Mg3SrSiN4 (space group Cm, #8) by r2SCAN -> unit cell volume (18 atoms) 225.8 Å³, volume per atom 12.55 Å³
Ga3YN4 (space group Pmm2, #25) by PBEsol -> unit cell volume (8 atoms) 102.3 Å³, volume per atom 12.78 Å³